Calculated properties

formula; space group; method; unit cell volume [Å³]; number of formula units Z
pyrite-type PdS₂; Pa3̄; DFT-PBE; 211.3; 4